Calculated properties

* tetragonal Li2FeAlO4 [I-4]: r²SCAN+U magnetic moment per formula unit 0.00 μB
* orthorhombic TaMnGa2 [Cmmm]: PBEsol (remark: another spin order may be lower) magnetic moment per formula unit 2.64 μB